First-principles data

At the r²SCAN level, YMnAl5 (P4/mmm) shows an absorption of a small sphere in water (400 to 700 nm) of 14 μm²/μm³ and an absorption of a small sphere in water (700 to 1350 nm) of 4.5 μm²/μm³.

At the r²SCAN level, rhombohedral Li$_2$BaZn$_2$Si$_2$ (R$\bar{3}$m, rhombohedral) shows an absorption of a small sphere in water (400 to 700 nm) of 10 μm²/μm³ and an absorption of a small sphere in water (700 to 1350 nm) of 6.8 μm²/μm³.

At the r²SCAN level, orthorhombic PtIn$_3$ (Cmcm, orthorhombic) shows an absorption of a small sphere in water (400 to 700 nm) of 10 μm²/μm³ and an absorption of a small sphere in water (700 to 1350 nm) of 3.0 μm²/μm³.

At the r²SCAN level, orthorhombic Cu$_3$Sb$_2$ (Ibam, orthorhombic) shows an absorption of a small sphere in water (400 to 700 nm) of 17 μm²/μm³ and an absorption of a small sphere in water (700 to 1350 nm) of 3.4 μm²/μm³.

At the r²SCAN level, orthorhombic LaTc$_4$Ge$_2$ (Cmmm, orthorhombic) shows an absorption of a small sphere in water (400 to 700 nm) of 6.5 μm²/μm³ and an absorption of a small sphere in water (700 to 1350 nm) of 3.9 μm²/μm³.

At the r²SCAN level, monoclinic Hf$_2$TiC$_2$ (C2/m, monoclinic) shows an absorption of a small sphere in water (400 to 700 nm) of 16 μm²/μm³ and an absorption of a small sphere in water (700 to 1350 nm) of 6.7 μm²/μm³.

According to r²SCAN, orthorhombic RhAuGa$_4$ (Imma, orthorhombic) has an absorption of a small sphere in water (400 to 700 nm) of 20 μm²/μm³ and an absorption of a small sphere in water (700 to 1350 nm) of 2.8 μm²/μm³.

At the r²SCAN level, tetragonal SrCu$_3$Si (P4/nmm, tetragonal) shows an absorption of a small sphere in water (400 to 700 nm) of 26 μm²/μm³ and an absorption of a small sphere in water (700 to 1350 nm) of 6.6 μm²/μm³.

At the r²SCAN+rVV10 level, rhombohedral NaPaSe$_2$ (R$\bar{3}$m, rhombohedral) shows an absorption of a small sphere in water (400 to 700 nm) of 8.9 μm²/μm³ and an absorption of a small sphere in water (700 to 1350 nm) of 8.4 μm²/μm³.

At the r²SCAN level, SrCaAu4 (Immm) shows an absorption of a small sphere in water (400 to 700 nm) of 23 μm²/μm³ and an absorption of a small sphere in water (700 to 1350 nm) of 13 μm²/μm³.

According to r²SCAN, tetragonal Y$_2$RhIr$_3$Si$_4$ (P$\bar{4}$m2, tetragonal) has an absorption of a small sphere in water (400 to 700 nm) of 19 μm²/μm³ and an absorption of a small sphere in water (700 to 1350 nm) of 5.8 μm²/μm³.

At the r²SCAN level, BaMnCuAs2 (I-4m2) shows an absorption of a small sphere in water (400 to 700 nm) of 12 μm²/μm³ and an absorption of a small sphere in water (700 to 1350 nm) of 11 μm²/μm³.

According to r²SCAN, tetragonal Ti$_2$Rh$_2$Au (P4/mbm, tetragonal) has an absorption of a small sphere in water (400 to 700 nm) of 10 μm²/μm³ and an absorption of a small sphere in water (700 to 1350 nm) of 5.0 μm²/μm³.

At the r²SCAN+U level, orthorhombic CaFeO$_3$ (Imma, orthorhombic) shows an absorption of a small sphere in water (400 to 700 nm) of 16 μm²/μm³ and an absorption of a small sphere in water (700 to 1350 nm) of 13 μm²/μm³.

At the r²SCAN level, BaCa2Al (P4/mmm) shows an absorption of a small sphere in water (400 to 700 nm) of 36 μm²/μm³ and an absorption of a small sphere in water (700 to 1350 nm) of 7.9 μm²/μm³.

According to r²SCAN+rVV10, CaIr4Bi12 (Im-3) has an absorption of a small sphere in water (400 to 700 nm) of 11 μm²/μm³ and an absorption of a small sphere in water (700 to 1350 nm) of 2.8 μm²/μm³.